Computed values

r²SCAN run on Nb₄Hg₂O₅ (space group P4/mmm) finished: heat of formation = -1.88 eV per atom
r²SCANh run on perovskite FeCeO₃ finished: heat of formation = -2.89 eV per atom
r²SCAN run on ScZrTaB6 (space group R3m) finished: heat of formation = -0.99 eV per atom
GGA-PBEsol run on Ti2AlB (space group P63/mmc) finished: heat of formation = -0.36 eV per atom
LDA run on ordered In₀.₅Ga₁.₅O₃ (space group Cm) (remark: doubtful: it includes the strain energy of another functional's geometry) finished: heat of formation = -2.04 eV per atom
r²SCAN run on Be₂Ni₃Zr (space group P6/mmm) finished: heat of formation = -0.45 eV per atom
r²SCAN+rVV10 run on ZrCrF₆ (space group P1̄) finished: heat of formation = -3.52 eV per atom
r²SCAN+U run on TiCrO₃ (space group P1̄) finished: heat of formation = -2.75 eV per atom
r²SCAN run on B4 ZnO finished: heat of formation = -1.64 eV per atom; vs experiment: formation enthalpy -348 kJ/mol, or -1.8 eV/atom (298 K)
r²SCAN+U run on Fe₄LaSi₃O₁₂ (space group R3̄) finished: heat of formation = -2.42 eV per atom
r²SCAN run on SbO₅P (space group C2/c) finished: heat of formation = -1.94 eV per atom
r²SCAN+rVV10 run on ZnMn4S5 (space group R3m) finished: heat of formation = -1.07 eV per atom
r²SCAN run on TlLiO₂ (space group I4₁/amd) finished: heat of formation = -1.24 eV per atom
r²SCAN run on LiSbS₂ (space group P2₁/m) finished: heat of formation = -0.74 eV per atom
r²SCAN+rVV10 run on In₂CaTe₂I₂ (space group P3m1) finished: heat of formation = -1.04 eV per atom
r²SCAN run on CuZr₂Sb₃ (space group P4̄m2) finished: heat of formation = -0.53 eV per atom